DFT results

When AgCoHf$_{4}$ (space group P4/mmm) is calculated with r²SCAN, the volume of the conventional unit cell is 114.8 Å³, the number of formula units Z is 1 and the volume per atom is 19.13 Å³.
When V$_{2}$LiF$_{7}$ (space group C222$_{1}$) is calculated with r2SCAN+rVV10, the volume of the conventional unit cell (Z = 4) is 433.6 Å³ and the volume per atom is 10.84 Å³.
When rock salt sodium fluoride (space group Fm$\bar{3}$m) is calculated with BLYP, the volume of the conventional unit cell is 106.4 Å³ and the number of formula units Z is 4.
We ran r²SCAN on Ga$_{3}$AlAs$_{2}$Bi$_{2}$ (space group P3m1) and found that its volume of the conventional unit cell (8 atoms) is 217.5 Å³ and its volume per atom is 27.19 Å³.
We ran r²SCAN on W$_{3}$V$_{4}$Ti (space group P4/mmm) and found that its volume of the conventional unit cell (Z = 1) is 116.9 Å³.
When Zn$_{3}$Zr$_{4}$Nb (space group P4/mmm) is calculated with r²SCAN, the volume of the conventional unit cell (Z = 1) is 151.5 Å³.
When cesium hexafluorotitanate(IV) (space group P$\bar{3}$m1) is calculated with r²SCAN, the volume of the conventional unit cell is 165.2 Å³ and the number of atoms in the cell is 9.
When WNb$_{7}$CN$_{5}$ (space group Amm2) is calculated with GGA-PBE, the volume of the conventional unit cell is 333.8 Å³, the number of formula units Z is 2 and the volume per atom is 11.92 Å³.
When Pb$_{3}$NBi (space group P6$_{3}$/mmc) is calculated with GGA-PBEsol, the volume of the conventional unit cell (Z = 2) is 252.0 Å³.
When Li2RhScO4 (space group P-3m1) is calculated with GGA-PBEsol, the volume of the conventional unit cell is 95.55 Å³ and the number of atoms in the cell is 8.
We ran MACE-MPA-0+D3(BJ) (machine-learned potential) on SnSi$_{3}$O$_{8}$ (space group P3m1) and found that its volume of the conventional unit cell is 235.5 Å³ and its number of formula units Z is 1.
We ran r²SCAN on Pt$_{6}$Sr$_{2}$SiP (space group R$\bar{3}$m) and found that its volume of the conventional unit cell (hexagonal axes) is 592.8 Å³ and its number of atoms in the cell is 30.
We ran AM05 on WMgBa$_{2}$Se$_{6}$ (space group Fm$\bar{3}$m) and found that its volume of the conventional unit cell is 1042 Å³ and its number of formula units Z is 4.
When MgCaSb (space group I4/mmm) is calculated with DFT-LDA, the volume of the conventional unit cell is 299.7 Å³, the number of atoms in the cell is 12 and the volume per atom is 24.97 Å³.
When TaAl$_{2}$RbO$_{6}$ (space group R$\bar{3}$) is calculated with r²SCAN, the volume of the conventional unit cell (hexagonal axes) is 450.3 Å³ and the number of atoms in the cell is 30.
When rock salt germanium(II) selenide (space group Fm$\bar{3}$m) is calculated with rev-vdW-DF2, the volume of the conventional unit cell is 178.1 Å³ and the number of formula units Z is 4.
When RhNa$_{3}$O$_{4}$ (space group I4/mmm) is calculated with GGA-PBEsol, the volume of the conventional unit cell is 211.9 Å³ and the number of atoms in the cell is 16.
When VYB$_{4}$ (space group P6/mmm) is calculated with r²SCAN, the volume of the conventional unit cell is 57.92 Å³, the number of atoms in the cell is 6 and the volume per atom is 9.653 Å³.
When Nb$_{6}$Ti$_{2}$Zr (space group Fmmm) is calculated with PET-OMat-S (machine-learned potential), the volume of the conventional unit cell is 669.7 Å³ and the number of atoms in the cell is 36.
We ran PET-OMat-S (machine-learned potential) on TiSrO$_{2}$Se (space group Pmm2) and found that its volume of the conventional unit cell (Z = 1) is 91.24 Å³.
We ran GGA-PBEsol on VTaTi$_{2}$Ge$_{4}$Si$_{4}$ (space group C222) and found that its volume of the conventional unit cell (24 atoms) is 345.6 Å³.
We ran r2SCAN+rVV10 on Ba2CdBi2 (space group Ibam) and found that its volume of the conventional unit cell is 786.4 Å³, its number of atoms in the cell is 20 and its volume per atom is 39.32 Å³.
When Ga$_{2}$MgGeO$_{6}$ (space group R3) is calculated with r2SCAN+rVV10, the volume of the conventional unit cell (hexagonal axes, 30 atoms) is 285.6 Å³ and the volume per atom is 9.520 Å³.
When NbScSr$_{2}$O$_{6}$ (space group P4/mmm) is calculated with GGA-PBEsol, the volume of the conventional unit cell is 131.8 Å³ and the number of formula units Z is 1.